Calculated properties

## monoclinic CuRhTe4 (#10), at p = 8 GPa
PBEsol+DMFT results
electronic heat capacity coefficient γ: 6.246 mJ/(mol K²)

## Na2CaV4O12 (P4/nbm)
DFT-r2SCAN results
vibrational entropy (50 K): 27 J/(mol K)
vibrational entropy (100 K): 103 J/(mol K)
vibrational entropy (200 K): 262 J/(mol K)
vibrational entropy (298 K): 390 J/(mol K)
vibrational entropy (600 K): 665 J/(mol K)
vibrational entropy (1000 K): 893 J/(mol K)

## tetragonal Co2Mo2W (#107)
PBEsol+DMFT results
electronic heat capacity coefficient γ: 20.725 mJ/(mol K²)

## orthorhombic Ti2MgO5 (#63)
DFT-r2SCAN results
isochoric heat capacity (50 K): 18.4 J/(mol K)
isochoric heat capacity (100 K): 54.4 J/(mol K)
isochoric heat capacity (200 K): 112.8 J/(mol K)
isochoric heat capacity (298 K): 144.8 J/(mol K)
isochoric heat capacity (600 K): 181.6 J/(mol K)
isochoric heat capacity (1000 K): 192.0 J/(mol K)
measured: heat capacity = 146.65 J/(mol K) (298 K)

## tetragonal Sc11Ge10 (#139)
DFT-r2SCAN results
isochoric heat capacity (50 K): 128 J/(mol K)
isochoric heat capacity (100 K): 319 J/(mol K)
isochoric heat capacity (200 K): 454 J/(mol K)
isochoric heat capacity (298 K): 491 J/(mol K)
isochoric heat capacity (600 K): 514 J/(mol K)
isochoric heat capacity (1000 K): 521 J/(mol K)

## trigonal In2SrGe2 (#164)
DFT-r2SCAN results
energy above hull: 0.0 meV/atom
cohesive energy: 3.28 eV/atom
states at Fermi level: 0.07 per eV per atom
unenhanced Sommerfeld coefficient: 0.85 mJ/(mol K²)
density: 5.74 g/cm³

## monoclinic Ga3InO6 (#8)
DFT-r2SCAN results
isochoric heat capacity (50 K): 29 J/(mol K)
isochoric heat capacity (100 K): 79 J/(mol K)
isochoric heat capacity (200 K): 149 J/(mol K)
isochoric heat capacity (298 K): 188 J/(mol K)
isochoric heat capacity (600 K): 230 J/(mol K)
isochoric heat capacity (1000 K): 242 J/(mol K)

## Ca2RhCu3Ge4 (P-4m2)
DFT-r2SCAN results
energy above hull: 72 meV/atom
cohesive energy: 4.14 eV/atom
states at Fermi level: 0.43 per eV per atom
unenhanced Sommerfeld coefficient: 10.2 mJ/(mol K²)
density: 6.34 g/cm³